Computed values

orthorhombic AlCu₂Pt in #65 by SevenNet-l3i5 (machine-learned potential) => unit-cell volume 108.8 Å³, number of atoms in the cell 8
Mn2Fe4Ir3Pt3 in P4/mmm by PBE => unit-cell volume (12 atoms) 165.8 Å³, volume per atom 13.82 Å³
rhombohedral KO₃P in #160 by r²SCAN => unit-cell volume (hexagonal axes, Z = 3) 247.4 Å³
hexagonal H₆LaNi₂ in #191 by r²SCAN => unit-cell volume 75.24 Å³, number of formula units Z 1
PdCl2 in Imma by r2SCAN+rVV10 => unit-cell volume (24 atoms) 541.0 Å³, volume per atom 22.54 Å³
monoclinic I₂Te in #12 by r2SCAN+rVV10 => unit-cell volume 235.4 Å³, number of atoms in the cell 6
Cd4ZnSe2Te3 in Imm2 by HSE06 => unit-cell volume 628.7 Å³, number of formula units Z 2
trigonal ClFPb in #157 by r2SCAN+rVV10 => unit-cell volume (9 atoms) 182.2 Å³
cubic Hf₂MoPd in #225 by r²SCAN => unit-cell volume 285.4 Å³, number of atoms in the cell 16
orthorhombic ordered Hf₀.₅Ti₀.₅Ge₂ in #38 by PET-MAD-S 1.6 (machine-learned potential) => unit-cell volume 202.2 Å³, number of atoms in the cell 12
tetragonal Cl₅Tl₃Zn in #140 by r2SCAN+rVV10 => unit-cell volume 978.5 Å³, number of formula units Z 4
cubic Cs₂F₆InRb in #225 by LDA => unit-cell volume (40 atoms) 783.1 Å³
tetragonal GeLu₄S₄Si₃ in #121 by MACE-MPA-0 (machine-learned potential) => unit-cell volume 450.4 Å³, number of formula units Z 2
orthorhombic Co₄MoRh₂W in #38 by MACE-MPA-0 (machine-learned potential) => unit-cell volume 202.6 Å³, number of formula units Z 2
Sr2AlTaO6 in C2/m by MACE-MPA-0 (machine-learned potential) => unit-cell volume 242.9 Å³, number of atoms in the cell 20
tetragonal AgLaMgPb₂ in #119 by optB88-vdW => unit-cell volume 277.9 Å³, number of atoms in the cell 10